Simulation summary

amorphous Si40Te60
functional: r2SCAN+rVV10
remark: a learned potential made the glass
vibrational entropy at 300 K: 4.65 k_B per atom
zero-point energy: 33.9 meV/atom

amorphous Zn42Ga29Ge29 oxide
functional: r2SCAN+rVV10
remark: a learned potential made the glass
vibrational entropy at 300 K: 2.47 k_B per atom
zero-point energy: 69.3 meV/atom

a-Si<sub>38.4</sub>B<sub>3.8</sub>O<sub>8.7</sub>N<sub>49.2</sub>
functional: r2SCAN+rVV10
remark: a learned potential made the glass
vibrational entropy at 300 K: 1.20 k_B per atom
zero-point energy: 113 meV/atom

a-Ta<sub>17.1</sub>Nb<sub>11.4</sub>O<sub>71.4</sub>
functional: r2SCAN+rVV10
remark: a learned potential made the glass
vibrational entropy at 300 K: 2.43 k_B per atom
zero-point energy: 71.5 meV/atom

amorphous Si57B31Al12 oxynitride with 15% N
functional: r2SCAN+rVV10
remark: a learned potential made the glass
vibrational entropy at 300 K: 1.56 k_B per atom
zero-point energy: 112 meV/atom

a-Zr<sub>17.5</sub>Bi<sub>14</sub>Nb<sub>3.5</sub>O<sub>64.9</sub>
functional: r2SCAN+rVV10
remark: a learned potential made the glass
vibrational entropy at 300 K: 2.73 k_B per atom
zero-point energy: 61.2 meV/atom

amorphous Si95Zr5 oxynitride with 95% N
functional: r2SCAN+rVV10
remark: a learned potential made the glass
vibrational entropy at 300 K: 1.24 k_B per atom
zero-point energy: 110 meV/atom

amorphous Si61B39 oxynitride with 32% N
functional: r2SCAN+rVV10
remark: a learned potential made the glass
vibrational entropy at 300 K: 1.43 k_B per atom
zero-point energy: 117 meV/atom

a-Zn<sub>24.2</sub>Ga<sub>10.3</sub>In<sub>10.3</sub>O<sub>55.2</sub>
functional: r2SCAN+rVV10
remark: a learned potential made the glass
vibrational entropy at 300 K: 2.72 k_B per atom
zero-point energy: 61.1 meV/atom

a-AgGeTe (atomic ratio Ag:Ge:Te = 21:44:35)
functional: r2SCAN+rVV10
remark: a learned potential made the glass
vibrational entropy at 300 K: 5.41 k_B per atom
zero-point energy: 21.5 meV/atom

a-Zr<sub>19.7</sub>Ti<sub>7.6</sub>Y<sub>7.3</sub>O<sub>65.5</sub>
functional: r2SCAN+rVV10
remark: a learned potential made the glass
vibrational entropy at 300 K: 2.27 k_B per atom
zero-point energy: 68.1 meV/atom

a-Hf<sub>17.9</sub>Sc<sub>12.8</sub>La<sub>5.8</sub>O<sub>63.6</sub>
functional: r2SCAN+rVV10
remark: a learned potential made the glass
vibrational entropy at 300 K: 2.47 k_B per atom
zero-point energy: 65.0 meV/atom

a-Zr<sub>23.9</sub>Si<sub>11.8</sub>O<sub>50.2</sub>N<sub>14.1</sub>
functional: r2SCAN+rVV10
remark: a learned potential made the glass
vibrational entropy at 300 K: 2.03 k_B per atom
zero-point energy: 80.8 meV/atom

a-Hf<sub>17.2</sub>Al<sub>8.9</sub>La<sub>5.7</sub>Ti<sub>3.9</sub>O<sub>64.2</sub>
functional: r2SCAN+rVV10
remark: a learned potential made the glass
vibrational entropy at 300 K: 2.32 k_B per atom
zero-point energy: 71.1 meV/atom

NiWB metallic glass (atomic ratio Ni:W:B = 50:33:17)
functional: DFT-r2SCAN
remark: a learned potential made the glass
vibrational entropy at 300 K: 3.45 k_B per atom
zero-point energy: 43.7 meV/atom

a-InGaZnO<sub>4</sub>
functional: r2SCAN+rVV10
remark: a learned potential made the glass
vibrational entropy at 300 K: 2.63 k_B per atom
zero-point energy: 62.9 meV/atom